With optB86b-vdW, we obtain for CaGa2 [#194] a magnetic moment of 0.00 μB per formula unit.
With GGA-PBEsol, we obtain for scheelite-type barium tungstate a net moment of 0.00 μB/formula unit.
With r²SCAN+D4, we obtain for emplectite BiCuS2 a magnetic moment per formula unit of 0.00 μB.
With r²SCAN, we obtain for Tb3MoB7 [#63] (remark: 4f moments left out) a total magnetic moment per formula unit of 0.00 μB.
With r²SCAN, we obtain for Fe2CoNi5 [#10] (remark: another spin order may be lower) a magnetic moment per formula unit of 11.16 μB.
With optB86b-vdW, we obtain for potassium tetrabromopalladate(II) (K2PdBr4) [#123] a magnetic moment of 0.00 μB/formula unit.
Calculations on Nd2N3 [#220] with r²SCAN+rVV10 (remark: 4f moments left out) yield a magnetic moment of 0.00 μB per formula unit.
With r²SCAN+U, we obtain for LiFeAsO4 [Pc] (remark: the magnetic order is undecided) a magnetic moment of 0.00 μB/formula unit.
With r²SCAN, we obtain for RbPb2Nb3O10 [#7] a net magnetic moment of 0.00 μB per formula unit.
With r²SCAN, we obtain for TiW7As2 [#51] a total spin moment of 0.00 μB per formula unit.
With r²SCAN, we obtain for AlGe4 [Pmm2] a net magnetic moment of 0.00 μB/formula unit.
With r²SCAN, we obtain for CuCl2 [Pnnm] a net magnetic moment per f.u. of 0.00 Bohr magnetons.
Calculations on RbYSeS [#160] with HSE06+D3 yield a net magnetic moment per f.u. of 0.00 Bohr magnetons.
With r²SCAN+rVV10, we obtain for CaHgMo2O8 [#14] a magnetic moment of 0.00 μB per formula unit.
Calculations on sodium niobate (NaNbO3) [#19] with HSE06+D3 yield a magnetic moment of 0.00 μB per formula unit.
With r²SCAN+U, we obtain for AlCrF5 [#71] (remark: the magnetic order is undecided) a net magnetic moment of 4.00 μB/formula unit.
Calculations on lithium peroxide (Li2O2) [#71] with r²SCAN yield a magnetic moment of 0.00 μB per formula unit.
Calculations on Ga2Al8As5P5 [#1] with HSE yield a magnetic moment of 0.00 μB per formula unit.
Calculations on ZrVNb2 [#44] with r²SCAN+D3(BJ) (remark: another spin order may be lower) yield a magnetic moment of 2.57 μB per formula unit.
With GGA-PBEsol, we obtain for Co8N [#225] a magnetic moment of 10.99 μB/formula unit.
Calculations on NaMoO2 [R-3m] with GGA-PBE yield a total magnetic moment per formula unit of 0.00 μB.
With GGA-PBEsol, we obtain for Ni4Zn2AlGe [#123] a magnetic moment per formula unit of 0.00 μB.
Calculations on TbGa2 [#191] with optPBE-vdW (remark: other calculations of this phase find no net moment) yield a total spin moment of 5.94 μB/formula unit.
With MS-PBEl, we obtain for Co3Ga [#139] a magnetic moment per formula unit of 4.34 μB.
With LDA, we obtain for MnFeAs [F-43m] a magnetic moment of 2.00 μB/formula unit.
Calculations on ScAlGeO5 [#55] with r²SCAN yield a magnetic moment of 0.00 μB/formula unit.
Calculations on MnAg3S4 [#121] with r²SCAN yield a total spin moment of 2.00 μB per formula unit.
Calculations on VCl3 [R-3] with revTPSS (remark: it relaxed far from the starting structure) yield a magnetic moment of 2.0 μB/formula unit.
Calculations on Cs3CdH4F [#140] with r²SCAN yield a net moment of 0.00 μB/formula unit.
Calculations on NbP3O10 [#14] with r²SCAN yield a net magnetic moment per f.u. of 0.00 Bohr magnetons.
With LDA, we obtain for CaCoPtSi2 [#119] a magnetic moment of 0.41 μB/formula unit.
With r²SCAN+U, we obtain for RbW3Cl9 [P-3] a M_tot of 0.00 μB per formula unit.